Al₂O₆SrZr [P4/mmm, tetragonal]
functional: GGA-PBEsol
volume of the conventional unit cell: 99.29 Å³
number of atoms in the cell: 10